| Crystal | Space group | Method | RI (long-wavelength limit) | High-frequency dielectric constant | Index of refraction n for 589 nm light | Long-wavelength birefringence | Birefringence (λ = 589 nm) | Abbe number |
|---|---|---|---|---|---|---|---|---|
| Al2Te2IBr | Cm | r2SCAN+rVV10 shifted to the HSE06 gap | 2.21 | 4.88 | 2.32 | 0.094 | 0.136 | 15 |